compound & space group & method & net moment [μB/formula unit] \\
\hline
TiOsP & Ima2 & r²SCAN & 0.00 \\